First-principles data

CsLaCdBr₆ in P3̄1c, No. 163 / r²SCAN+rVV10 / ΔEf -1.77 eV atom⁻¹
NaCaYCdF₈ in I4̄m2, No. 119 / DFT-r2SCAN / ΔEf -3.68 eV atom⁻¹
V₅WMo₄ in P4/mmm, No. 123 / DFT-r2SCAN / ΔEf -0.12 eV atom⁻¹
Tb₂Mn₃Si₅ in P4/mnc, No. 128 / DFT-r2SCAN / ΔEf -0.59 eV atom⁻¹
Cd₃Zn₂Se₂Te₃ in R3m, No. 160 / DFT-HSE06 (remark: doubtful: it includes the strain energy of another functional's geometry) / ΔEf -0.66 eV atom⁻¹
ZnBiS₂Cl in C2/m, No. 12 / DFT-r2SCAN / ΔEf -0.80 eV atom⁻¹
V₃Cr₂C₂N₃ in R3m, No. 160 / N12 (remark: doubtful: it includes the strain energy of another functional's geometry) / ΔEf -0.45 eV atom⁻¹
Sn₅PbAs₆ in Cm, No. 8 / r²SCAN+rVV10 / ΔEf -0.04 eV atom⁻¹